MgV$_5$O$_{12}$ (space group C2), ε = +2% along [100], all other strain components zero; DFT-PBEsol; density of states within about 0.4 eV of the Fermi level: 0.373 states/eV per atom; spin polarisation near the Fermi level: 49.89 %; largest spin moment on one atom: 1.404 μB; energy relative to the unstrained cell: 1.955 meV/atom; uniaxial stress, positive in tension: 2.362 GPa
CaPd$_2$GeSi (space group I4mm), tin replacing silicon (Sn$_\text{Si}$), 1 of 5 replaced; r2SCAN+SOC; density of states within about 0.4 eV of the Fermi level: 0.479 states/eV per atom
La$_4$Ti$_2$Zn$_2$BiAs$_3$O$_4$ (space group Fmm2); DFT-HSE06; density of states within about 0.4 eV of the Fermi level: 0.342 states/eV per atom
Ta$_4$Co$_7$Ag (space group R-3m), neutral cobalt-site vacancy (V$_\text{Co}$) (next to 6 Co), 36-atom supercell; DFT-r2SCAN; density of states within about 0.4 eV of the Fermi level: 1.017 states/eV per atom; spin polarisation near the Fermi level: -1.48 %; largest spin moment on one atom: 1.764 μB
Mg$_4$La$_4$BiSb$_3$O$_2$ (space group Amm2); DFT-r2SCAN; density of states within about 0.4 eV of the Fermi level: 0.438 states/eV per atom; shear modulus (Hill average): 41.47 GPa; Young's modulus (Hill average): 103.9 GPa; Poisson's ratio (Hill average): 0.253; longitudinal speed of sound in a polycrystal: 4.463 km/s; transverse speed of sound in a polycrystal: 2.567 km/s
ordered SnS$_{1.5}$Te$_{0.5}$ (space group P3m1), neutral sulfur-site vacancy (V$_\text{S}$) (site 4 of 6), 48-atom supercell; rVV10; density of states within about 0.4 eV of the Fermi level: 0.334 states/eV per atom
Cd3Hg3Se5Te (space group C2/m); BLYP; density of states within about 0.4 eV of the Fermi level: 0.341 states/eV per atom
CoNiSi2 (space group Pmn21), +1.8% shear strain between [010] and [001]; DFT-PBEsol; density of states within about 0.4 eV of the Fermi level: 0.421 states/eV per atom; energy relative to the unstrained cell: 1.751 meV/atom; shear stress: 2.689 GPa
K3TiNb2O9 (space group P-3m1), neutral K vacancy (site 1 of 2), 30-atom cell; DFT-PBEsol; density of states within about 0.4 eV of the Fermi level: 0.455 states/eV per atom
Ca$_2$RhPt$_3$Si$_4$ (space group P-4m2), neutral platinum-site vacancy (V$_\text{Pt}$) (4-fold site), 40-atom supercell; DFT-PBEsol; density of states within about 0.4 eV of the Fermi level: 0.416 states/eV per atom
TaWO5 (space group C2/c); TASK; density of states within about 0.4 eV of the Fermi level: 0.261 states/eV per atom
L12 MnPt$_3$, silicon replacing platinum (Si$_\text{Pt}$), 1 of 24 replaced; HSEsol (remark: doubtful); density of states within about 0.4 eV of the Fermi level: 0.427 states/eV per atom
ordered Cd$_{0.5}$Hg$_{0.5}$O (space group P4/mmm); DFT-PBEsol; density of states within about 0.4 eV of the Fermi level: 0.190 states/eV per atom; highest zone-centre vibration of the computed cell: 351.6 cm⁻¹; energy of mixing from CdO and HgO in the Fm-3m structure: 5.872 meV/atom
Pt3TeSSe4 (space group P3m1), neutral Te-on-Se antisite (site 4 of 4), 36-atom cell; r2SCAN+D3(BJ); density of states within about 0.4 eV of the Fermi level: 0.235 states/eV per atom
SrRuRhP$_2$ (space group I-4m2); SOGGA; density of states within about 0.4 eV of the Fermi level: 0.354 states/eV per atom
Ti4S6SeTe (space group P3m1); LAK; density of states within about 0.4 eV of the Fermi level: 0.323 states/eV per atom
D03 Fe3Ga (space group Fm-3m); SOGGA11; density of states within about 0.4 eV of the Fermi level: 1.141 states/eV per atom; spin polarisation near the Fermi level: -9.77 %; largest spin moment on one atom: 2.293 μB; vs measured: ordered moment 1.5 μB (for Fe, 298 K, site A)
Ti$_4$Ga$_2$CN (space group P-3m1), lead replacing titanium (Pb$_\text{Ti}$) (next to 3 C), 1 of 16 replaced; DFT-PBEsol; density of states within about 0.4 eV of the Fermi level: 0.419 states/eV per atom
Hf6GaBi2 (space group P-62m); r2SCAN+SOC; density of states within about 0.4 eV of the Fermi level: 0.368 states/eV per atom
Ti3ZnN (space group R-3m); HISS; density of states within about 0.4 eV of the Fermi level: 0.472 states/eV per atom
Sr$_3$Ti$_2$O$_6$ (space group I4/mmm), nitrogen replacing oxygen (N$_\text{O}$) (next to 1 Ti), with 8.33% nitrogen; DFT-PBEsol; density of states within about 0.4 eV of the Fermi level: 0.335 states/eV per atom
Zr2S3 (space group R-3); DFT-PBEsol; density of states within about 0.4 eV of the Fermi level: 0.419 states/eV per atom
Sn$_2$GePb$_5$ (space group Imm2); AM05; density of states within about 0.4 eV of the Fermi level: 0.250 states/eV per atom
SrPd$_2$Ga (space group C2/m), zinc replacing gallium (Zn$_\text{Ga}$) (site 2 of 2), 1 of 9 replaced; HISS; density of states within about 0.4 eV of the Fermi level: 0.315 states/eV per atom